{"compound": "Cs7In8Sb8As3Te", "space_group": "P21", "method": "r2SCAN+rVV10", "cell volume V (Z = 2) [Å³]": 2051}
{"compound": "monoclinic HfSnSe₃", "space_group": "P2₁/m", "method": "r2SCAN+rVV10", "unit cell volume (10 atoms) [Å³]": 268.3, "volume per atom [Å³]": 26.83}
{"compound": "monoclinic Sn₃Ge₂Si", "space_group": "Cm", "method": "r²SCAN", "unit-cell volume (12 atoms) [Å³]": 337.5, "volume per atom [Å³]": 28.12}
{"compound": "cubic Cs₂NaAlF₆", "space_group": "Fm3̄m", "method": "vdW-DF-cx", "volume of the unit cell [Å³]": 626.6, "number of atoms in the cell": 40}
{"compound": "W", "method": "PBEsol", "cell volume [Å³]": 31.39, "number of atoms in the cell": 2}
{"compound": "rhombohedral Mg₂TiGeO₆", "space_group": "R3", "method": "PBE", "volume of the conventional unit cell (hexagonal axes) [Å³]": 314.1, "number of atoms in the cell": 30}
{"compound": "monoclinic ZrAu₆Al", "space_group": "C2/m", "method": "r²SCAN", "unit-cell volume (Z = 2) [Å³]": 280.5}
{"compound": "hexagonal Zr₃CoNi₂Zn₃", "space_group": "P6̄2m", "method": "BEEF-vdW", "volume of the conventional unit cell [Å³]": 142.9, "number of atoms in the cell": 9}